DFT results

## hexagonal Li6SbAs [#187]
hybrid DFT (HSE06) results
volume: 18 Å³/atom

## trigonal HfNb2CN2 [#164]
PET-OMat-S (machine-learned potential) results
frequency of the lowest Γ-point optical mode (negative values denote imaginary frequencies): 84.61 cm⁻¹

## monoclinic VH2BO5 [#9]
HSE06, on the structure from r2SCAN results
HSE06 electronic dielectric constant: 3.79

## Ca2ScO3 [C2/m]
DFT (r2SCAN) results
median-to-maximum ratio of the plasma frequencies along the three principal axes: 1
avg. imaginary dielectric constant from band-to-band transitions (800–2500 nm): 1.0
⟨σ_abs⟩/V over the 700–1350 nm band for a small sphere in H₂O: 45.8 μm² per μm³
⟨σ_abs⟩/V over the 400–700 nm band for a small sphere in H₂O: 21.2 μm² per μm³

## monoclinic ZrTi3Si3Ge [#6], +1.5% biaxial strain in (010), no Poisson relaxation
DFT (r2SCAN) results
density of electronic states g(E) within roughly 0.2 eV on either side of the Fermi level: 0.289 states/eV per atom

## LaAu3, thin (0001)-oriented layer, around 7 angstroms thick, outermost lanthanum swapped out for silver
DFT-PBEsol results
density of electronic states g(E) within roughly 0.2 eV on either side of the Fermi level: 0.328 states/eV per atom

## NaLiPtSn [F-43m]
DFT (r2SCAN) results
mass density: 8.12 g/cm^3
cohesion energy: 3.37 eV atom⁻¹
DOS at EF: 0.37 per eV per atom

## tetragonal SrLaTi2O6 [#121]
DFT (r2SCAN) results
heat of formation: -3.5 eV atom⁻¹